Simulation summary

[r2SCAN] La4Au3Ge (Pmm2, No. 25) (remark: the magnetic order is undecided): maximum local moment m_max = 0.05 μ_B, μ_0M = 0.01 T, abs((N_↑ − N_↓)/(N_↑ + N_↓)) at E_F = 2 %, min(E_non-FM) − E_FM = 1 meV per magnetic atom
[HSE06] K2TiO3 (Cmcm, No. 63), oxygen-site fluorine, crystallographic site 8e, x/a = 0.37, y/b = 0, z/c = 0: (+1/0) charge transition level above the VBM = 4.50 eV, donor ionization energy (+1/0) = 0.70 eV
[MS0] Ni3Cu2Ga (Cmmm, No. 65), +2% uniaxial strain parallel to [001]: density of electronic states g(E) within roughly 0.2 eV on either side of the Fermi level = 0.584 states/eV per atom
[r²SCAN+U] Fe(BF4)F (C2/c, No. 15) (remark: has imaginary modes): maximum phonon wavenumber = 1147 cm⁻¹, highest zone-center longitudinal optical phonon frequency = 1146 cm⁻¹
[HSE06] K2AgSb3O9 (Pn-3), N on O's site, site 24h at 0.04 0.09 0.75: acceptor ionization energy (0/-1) = 1.79 eV, (0/-1) charge transition level below the CBM = 1.13 eV
[r2SCAN] skutterudite CoAs3 (Im-3): shear modulus G = 97.1 GPa, E-modulus = 231 GPa, Poisson's ratio = 0.19, mass density = 6.83 g/cm3, bulk modulus B = 124 GPa, A^U = 0.05 [expt.: density = 6.7298 g/cm³ (300 K), bulk modulus = 101 GPa (skutterudite)]
[r2SCAN] Ba6RhIn2 (P2_1/c, No. 14): main component V_zz of the EFG tensor at Rh = -1.32 ×10²¹ V/m², electric field gradient asymmetry η at the rhodium nucleus = 0.78, main component V_zz of the EFG tensor at In = -3.27 ×10²¹ V/m², electric field gradient asymmetry η at the indium nucleus = 0.47, In quadrupolar coupling magnitude = 61.1 MHz, maximum indium nuclear quadrupole resonance (NQR) frequency = 10.0 MHz
[r²SCAN+rVV10] C13H5F5O2 (P2_1, No. 4): B/G = 2.16, v_l = 3.39 km/s, speed of sound (transverse waves) = 1.81 km/s, Debye velocity = 2.02 km/s, Debye temperature = 276 K, κ_min = 0.82 W/m·K